Simulation summary

According to r2SCAN with HSE06 band edges, the point defect V_{Sr} in alpha-Sr3(PO4)2 [R-3m, No. 166] (site 6c at 0 0 0.21) (remark: further charges may be stable) has a (-1/-2) defect level above the top of the valence band of 1.68 eV and a (-1/-2) defect level below the bottom of the conduction band of 5.75 eV.

According to r2SCAN with HSE06 band edges, the point defect In_{Cd} in wurtzite-stannite Cu2CdGeSe4 has a (+1/0) defect level above the top of the valence band of 0.93 eV and a (+1/0) defect level below the bottom of the conduction band of 0.01 eV.

According to HSE06, O_{i}-H_{i} in hexagonal La2O3 has a (+1/-1) defect level above the top of the valence band of 1.85 eV and a (+1/-1) defect level below the bottom of the conduction band of 3.46 eV.

According to HSE06, Hg on Cd's site in Hg3CdS4 [I-42m] has a (+2/0) defect level above the top of the valence band of 0.05 eV and a (+2/0) defect level below the bottom of the conduction band of 0.77 eV.

According to r2SCAN with HSE06 band edges, the point defect V_{In} in orthorhombic ordered In0.5Ga0.5N [Pmc2_1, No. 26] has a (0/-1) defect level above the top of the valence band of 1.17 eV, a (0/-1) defect level below the bottom of the conduction band of 0.42 eV, a (-1/-2) defect level above the top of the valence band of 1.56 eV and a (-1/-2) defect level below the bottom of the conduction band of 0.02 eV.

At the PBE0 level, Hf_{Zr}-F_{O} in m-ZrO2 shows a (+1/0) defect level above the top of the valence band of 5.50 eV.

According to r2SCAN, the point defect Sb_{Al} in a-LaAlO3 (mean over sites) (remark: the same calculation in HSE06 failed its lab check; a learned potential made the glass) has a (+2/+1) defect level above the top of the valence band of 1.95 eV, a (+1/0) defect level above the top of the valence band of 1.24 eV, a (0/-1) defect level above the top of the valence band of 3.42 eV and a (+2/0) defect level above the top of the valence band of 1.60 eV.

According to HSE06, the point defect F_{Te} in tetragonal MgCdZn2Te4 [I-42m, No. 121] has a (+1/-1) defect level above the top of the valence band of 1.62 eV and a (+1/-1) defect level below the bottom of the conduction band of 0.62 eV.

At the r2SCAN level, V_{C}-Mg_{C} in cubic C [Fd-3m, No. 227] shows a (+1/0) defect level above the top of the valence band of 0.05 eV, a (0/-1) defect level above the top of the valence band of 1.85 eV and a (-1/-2) defect level above the top of the valence band of 2.51 eV.

At the r2SCAN with HSE06 band edges level, the point defect N_{O} in perovskite CaSnO3 (site 8d at 0.2 0.55 0.7) shows a (+3/+2) defect level above the top of the valence band of 0.91 eV, a (+3/+2) defect level below the bottom of the conduction band of 3.28 eV, a (+2/+1) defect level above the top of the valence band of 1.42 eV, a (+2/+1) defect level below the bottom of the conduction band of 2.77 eV, a (+1/0) defect level above the top of the valence band of 1.57 eV and a (+1/0) defect level below the bottom of the conduction band of 2.62 eV.

According to HSE06, the point defect V_{Ga} in luzonite-type Ga0.75Al0.25As has a (-2/-3) defect level above the top of the valence band of 0.99 eV and a (-2/-3) defect level below the bottom of the conduction band of 0.67 eV.

At the r2SCAN with HSE06 band edges level, the point defect N_{Zn} in cubic Zn4P6ON12 [I-43m, No. 217] shows a (-1/-2) defect level above the top of the valence band of 3.54 eV, a (-1/-2) defect level below the bottom of the conduction band of 1.09 eV, a (-2/-3) defect level above the top of the valence band of 4.62 eV and a (-2/-3) defect level below the bottom of the conduction band of 0.02 eV.

According to r2SCAN+rVV10 with HSE06 band edges, the point defect Te_{i} in orthorhombic SrCa2Te3 [Immm, No. 71] has a (+1/0) defect level above the top of the valence band of 0.11 eV and a (+1/0) defect level below the bottom of the conduction band of 2.22 eV.

At the DD-RSH-CAM level, the point defect Li_{Zn} in orthorhombic Mg2ZnO3 [Cmc2_1, No. 36] (remark: further charges may be stable) shows a (0/-1) defect level above the top of the valence band of 2.56 eV and a (0/-1) defect level below the bottom of the conduction band of 3.73 eV.

At the HSE06 level, the point defect V_{N} in monoclinic Sr5Ti2N6 [C2/c, No. 15] (site 8f at 0.06 0.48 0.38) shows a (+2/+1) defect level above the top of the valence band of 1.11 eV, a (+2/+1) defect level below the bottom of the conduction band of 1.48 eV, a (+1/0) defect level above the top of the valence band of 2.47 eV and a (+1/0) defect level below the bottom of the conduction band of 0.12 eV.

According to HSE06, the point defect C_{i} in a-Sc2O3 (mean over sites) (remark: this method failed its lab check; a learned potential made the glass) has a (+1/-1) defect level above the top of the valence band of 3.49 eV, a (+1/-1) defect level below the bottom of the conduction band of 1.99 eV, a (0/-2) defect level above the top of the valence band of 3.60 eV, a (0/-2) defect level below the bottom of the conduction band of 1.88 eV, a (-2/-4) defect level above the top of the valence band of 4.10 eV and a (-2/-4) defect level below the bottom of the conduction band of 1.38 eV.

According to HSE06, the point defect V_{Sb} in monoclinic Sb4(P2Se6)3 [P2_1/c, No. 14] (site 4e at 0.39 0.21 0.64) has a (-1/-3) defect level above the top of the valence band of 0.95 eV and a (-1/-3) defect level below the bottom of the conduction band of 1.11 eV.

At the r2SCAN level, Mg_{Si}-C_{Si} in 4H-SiC shows a (+1/0) defect level above the top of the valence band of 0.03 eV, a (0/-1) defect level above the top of the valence band of 0.49 eV and a (-1/-2) defect level above the top of the valence band of 1.23 eV.

According to DD-RSH-CAM, the point defect H_{i} in trigonal PbAs2O6 [P-31m, No. 162] has a (+1/-1) defect level above the top of the valence band of 3.82 eV and a (+1/-1) defect level below the bottom of the conduction band of 1.14 eV.

According to PBE0, Y_{Hf}-Ta_{Hf} in orthorhombic HfO2 [Pca2_1, No. 29] (remark: some electrons of Ta_Hf–Y_Hf(-3) may be the host's own) has a (-1/-3) defect level above the top of the valence band of 5.76 eV.

At the r2SCAN+rVV10 with HSE06 band edges level, the point defect As_{i} in cubic ordered InAs0.75P0.25 [P-43m, No. 215] (remark: further charges may be stable) shows a (+3/+1) defect level above the top of the valence band of 0.01 eV, a (+3/+1) defect level below the bottom of the conduction band of 0.65 eV, a (+1/0) defect level above the top of the valence band of 0.65 eV and a (+1/0) defect level below the bottom of the conduction band of 0.00 eV.

According to r2SCAN with HSE06 band edges, Na on Cd's site in NaCdAs [Pnma] has a (0/-1) defect level above the top of the valence band of 0.02 eV and a (0/-1) defect level below the bottom of the conduction band of 0.22 eV.

According to r2SCAN+rVV10 with HSE06 band edges, the point defect F_{Te} in cubic ordered CdTe0.875Se0.125 [F-43m, No. 216] (site 24g at 0.5 0.25 0.25) has a (+1/-1) defect level above the top of the valence band of 1.11 eV and a (+1/-1) defect level below the bottom of the conduction band of 0.29 eV.

At the HSE06 level, the point defect Te_{i} in zincospiroffite (Zn2Te3O8) (remark: further charges may be stable) shows a (+4/+2) defect level above the top of the valence band of 1.77 eV, a (+4/+2) defect level below the bottom of the conduction band of 2.98 eV, a (+2/0) defect level above the top of the valence band of 2.34 eV, a (+2/0) defect level below the bottom of the conduction band of 2.41 eV, a (0/-2) defect level above the top of the valence band of 3.30 eV and a (0/-2) defect level below the bottom of the conduction band of 1.45 eV.

At the HSE06 level, the point defect As_{Se} in orthorhombic Ge4Se9 [Pca2_1, No. 29] (site 4a at 0.15 0.3 0.09) shows a (+1/0) defect level above the top of the valence band of 0.87 eV, a (+1/0) defect level below the bottom of the conduction band of 1.48 eV, a (0/-1) defect level above the top of the valence band of 1.49 eV and a (0/-1) defect level below the bottom of the conduction band of 0.87 eV.

At the DD-RSH-CAM level, the point defect V_{P} in tetragonal Mg2SnSiP4 [I-4, No. 82] shows a (+3/+2) defect level above the top of the valence band of 0.26 eV, a (+3/+2) defect level below the bottom of the conduction band of 2.24 eV, a (+2/+1) defect level above the top of the valence band of 0.27 eV, a (+2/+1) defect level below the bottom of the conduction band of 2.23 eV, a (+1/0) defect level above the top of the valence band of 1.33 eV and a (+1/0) defect level below the bottom of the conduction band of 1.16 eV.

At the DD-RSH-CAM level, F on O's site in Sn2O(CN2) [Pccn] shows a (+1/-1) defect level above the top of the valence band of 2.17 eV and a (+1/-1) defect level below the bottom of the conduction band of 0.30 eV.

According to HSE06, the point defect Li_{Zn} in kesterite Cu2ZnSnSe4 has a (0/-1) defect level above the top of the valence band of 0.03 eV and a (0/-1) defect level below the bottom of the conduction band of 0.96 eV.

At the DD-RSH-CAM level, the point defect H_{i} in trigonal Bi2Mg4O9 [P-3c1, No. 165] shows a (+1/0) defect level above the top of the valence band of 3.26 eV, a (+1/0) defect level below the bottom of the conduction band of 0.74 eV, a (0/-1) defect level above the top of the valence band of 3.86 eV and a (0/-1) defect level below the bottom of the conduction band of 0.14 eV.

According to HSE06, the point defect Si_{B} in orthorhombic MgB7 [Imma, No. 74] (site 8h at 0 0.14 0.38) (remark: further charges may be stable) has a (+1/0) defect level above the top of the valence band of 2.15 eV and a (+1/0) defect level below the bottom of the conduction band of 0.01 eV.

At the HSE06 level, the point defect F_{Se} in orthorhombic Ga5As3Se3 [Pmm2, No. 25] (site 1b at 0 0.5 0.76) shows a (+1/-1) defect level above the top of the valence band of 1.27 eV and a (+1/-1) defect level below the bottom of the conduction band of 0.20 eV.

At the r2SCAN with HSE06 band edges level, Se on P's site in alpha-ZnP2 [P43212] (site 8b at 0.01 0.02 0.37) shows a (+1/0) defect level above the top of the valence band of 1.53 eV, a (+1/0) defect level below the bottom of the conduction band of 0.61 eV, a (0/-1) defect level above the top of the valence band of 1.75 eV and a (0/-1) defect level below the bottom of the conduction band of 0.40 eV.